DFT results

crystal  symmetry  system  functional  remark  result
GeSe2O6  Pa-3  Sb substitutional on Ge  r2SCAN with HSE06 band edges  further charges may be stable  zero phonon line (hole capture at charge -1) 4.05 eV; relaxation energy (hole capture at charge -1) 1.08 eV; mean phonon energy (hole capture at charge -1) 73 meV; lower bound on the Huang Rhys factor (hole capture at charge -1) 14.8; classical barrier to nonradiative capture (hole capture at charge -1) 2.03 eV; emission peak if radiative (hole capture at charge -1) 2.97 eV
EuNaP4O12  P21/c  -  HSE  -  calculated band gap 3.60 eV
BeSiN2  P-4m2  temperature: 300, mass of: Be, mass: 28.1  Boltzmann equation in the hybrid HSE06, with Be's mass set to 28.1  -  mean lattice thermal conductivity at 300 K by the Boltzmann equation in HSE06, with one element's mass changed 135.17 W/(m K); lattice thermal conductivity in its best direction at 300 K by the Boltzmann equation in HSE06, with one element's mass changed 150.97 W/(m K); lattice thermal conductivity in its worst direction at 300 K by the Boltzmann equation in HSE06, with one element's mass changed 103.58 W/(m K); ratio of the best direction's lattice thermal conductivity to the worst's at 300 K by the Boltzmann equation in HSE06, with one element's mass changed 1.46; mean lattice thermal conductivity with one isotope of each element at 300 K by the Boltzmann equation in HSE06, with one element's mass changed 138.10 W/(m K); mean width of the phonons, as a share of their frequency, at 300 K by the Boltzmann equation in HSE06, with one element's mass changed 0.32 %
InYSr  Pnma  -  HSE  -  calculated band gap 0.21 eV
Re2MnO8  P-3m1  +0.5% biaxial strain in the (0001) plane  HSE06+BSE  not the ground state  binding energy of the lowest direct exciton 1.288 eV; energy of the lowest bright exciton 2.810 eV; refractive index at 589 nm with excitons 2.059
orthorhombic GeS2  Fdd2  (011) surface  r2SCAN+rVV10  -  surface energy 0.29 J/m2
TaMg15Si16O48  Cm  -  r²SCAN  -  largest atomic moment 1.13 μB; magnetisation 0.05 T
Pb2Hg2MgSe5  I-4m2  -  TPSSh  -  calculated smallest direct gap 1.380 eV
Ba2Au6InSi  R-3m  -  r²SCAN  -  plasma frequency 3.88 eV; rms Fermi velocity 6.59 ×10⁵ m/s; resistivity times mean free path 23.0 ×10⁻¹⁶ Ω m²; lowest plasma frequency 3.22 eV; highest plasma frequency 4.18 eV; resistivity times mean free path along best axis 20.5 ×10⁻¹⁶ Ω m²
In5ScLa6  P2/m  -  r²SCAN  -  bulk modulus 44 GPa
Ni3Fe4Si  Immm  -  r²SCAN  -  shear modulus 69.9 GPa; Young's modulus 186 GPa; Poisson ratio 0.33; density 7.82 g/cm³; hydrostatic bulk modulus 186 GPa; universal anisotropy index 1.4
VTa2Sr3O9  P-3m1  -  r2SCAN+U  -  bulk modulus 160 GPa